Calculated properties

| Formula | Symmetry | Theory | Remark | Result |
|---|---|---|---|---|
| Au₂PdSr | R3̄m | r²SCAN | - | E_above_hull 33 meV/atom; cohesion energy 3.82 eV atom⁻¹; electronic DOS g(EF) 0.30 per eV per atom; band value of the electronic specific heat coefficient 2.84 mJ/(mol K²); density 11.61 g/cm^3; ΔHf (incl. SOC) -0.642 eV atom⁻¹ |
| RhMn | Cmmm | r²SCAN | - | E_above_hull 39 meV/atom; cohesion energy 4.72 eV atom⁻¹; electronic DOS g(EF) 0.69 per eV per atom; band value of the electronic specific heat coefficient 3.26 mJ/(mol K²); density 9.51 g/cm^3 |
| NbTi₂ScN₄ | P2/m | r²SCAN | - | E_above_hull 97 meV/atom; cohesion energy 6.68 eV atom⁻¹; electronic DOS g(EF) 0.38 per eV per atom; band value of the electronic specific heat coefficient 7.20 mJ/(mol K²); density 5.91 g/cm^3 |
| La₄GeP₂Se | P2/m | r2SCAN+rVV10 | - | E_above_hull 18 meV/atom; cohesion energy 5.60 eV atom⁻¹; electronic DOS g(EF) 0.16 per eV per atom; band value of the electronic specific heat coefficient 2.96 mJ/(mol K²); density 5.61 g/cm^3 |
| Fe₂HfP₂ | P2₁/m | r²SCAN | - | E_above_hull 119 meV/atom; cohesion energy 5.16 eV atom⁻¹; electronic DOS g(EF) 0.41 per eV per atom; band value of the electronic specific heat coefficient 4.80 mJ/(mol K²); density 9.25 g/cm^3; ΔHf (incl. SOC) -0.665 eV atom⁻¹ |
| In₅Ag₁₂Sr₂ | R3̄m | r²SCAN | - | E_above_hull 41 meV/atom; cohesion energy 2.80 eV atom⁻¹; electronic DOS g(EF) 0.31 per eV per atom; band value of the electronic specific heat coefficient 13.9 mJ/(mol K²); density 8.36 g/cm^3 |
| SnAlCu₂La | P4/nmm | r²SCAN | - | E_above_hull 41 meV/atom; cohesion energy 4.21 eV atom⁻¹; electronic DOS g(EF) 0.40 per eV per atom; band value of the electronic specific heat coefficient 4.65 mJ/(mol K²); density 6.84 g/cm^3; ΔHf (incl. SOC) -0.496 eV atom⁻¹ |
| Zn₄Pt₅Nb | P4/mmm | r²SCAN | - | E_above_hull 9 meV/atom; cohesion energy 4.72 eV atom⁻¹; electronic DOS g(EF) 0.30 per eV per atom; band value of the electronic specific heat coefficient 7.2 mJ/(mol K²); density 15.16 g/cm^3; ΔHf (incl. SOC) -0.624 eV atom⁻¹ |
| SnGa₃Ca₄ | Pmm2 | r²SCAN | - | E_above_hull 45 meV/atom; cohesion energy 3.12 eV atom⁻¹; electronic DOS g(EF) 0.51 per eV per atom; band value of the electronic specific heat coefficient 9.60 mJ/(mol K²); density 3.70 g/cm^3; ΔHf (incl. SOC) -0.604 eV atom⁻¹ |
| YbC₆ | P6₃/mmc | r²SCAN | - | E_above_hull 61 meV/atom; cohesion energy 6.88 eV atom⁻¹; electronic DOS g(EF) 0.25 per eV per atom; band value of the electronic specific heat coefficient 4.13 mJ/(mol K²); density 5.70 g/cm^3; ΔHf (incl. SOC) -0.058 eV atom⁻¹ |
| NdPtSn | Pnma | r²SCAN | 4f levels left out | E_above_hull 0.0 meV/atom; electronic DOS g(EF) 0.50 per eV per atom; band value of the electronic specific heat coefficient 3.57 mJ/(mol K²); density 10.93 g/cm^3; ΔHf (incl. SOC) -1.123 eV atom⁻¹ |
| La2PdAu3Ge4 | P-4m2 | r²SCAN | - | E_above_hull 18 meV/atom; cohesion energy 4.47 eV atom⁻¹; electronic DOS g(EF) 0.44 per eV per atom; band value of the electronic specific heat coefficient 10.3 mJ/(mol K²); density 10.16 g/cm^3; ΔHf (incl. SOC) -0.719 eV atom⁻¹ |
| Ta₂EuK₂O₇ | I4/mmm | r²SCAN | - | E_above_hull 0.0 meV/atom; cohesion energy 6.30 eV atom⁻¹; electronic DOS g(EF) 0.21 per eV per atom; band value of the electronic specific heat coefficient 5.9 mJ/(mol K²); density 6.80 g/cm^3; ΔHf (incl. SOC) -2.995 eV atom⁻¹ |
| Zn₆La₂Sr | P6/mmm | r²SCAN | - | E_above_hull 28 meV/atom; cohesion energy 2.37 eV atom⁻¹; electronic DOS g(EF) 0.87 per eV per atom; band value of the electronic specific heat coefficient 18.45 mJ/(mol K²); density 6.00 g/cm^3 |
| CoTi₄ | I4/m | r²SCAN | - | E_above_hull 48 meV/atom; cohesion energy 4.81 eV atom⁻¹; electronic DOS g(EF) 1.17 per eV per atom; band value of the electronic specific heat coefficient 13.75 mJ/(mol K²); density 5.36 g/cm^3 |
| Pu₂PaYN₄ | P2/m | r²SCAN | - | E_above_hull 0.0 meV/atom; cohesion energy 6.29 eV atom⁻¹; electronic DOS g(EF) 0.17 per eV per atom; band value of the electronic specific heat coefficient 3.20 mJ/(mol K²); density 11.77 g/cm^3; ΔHf (incl. SOC) -1.781 eV atom⁻¹ |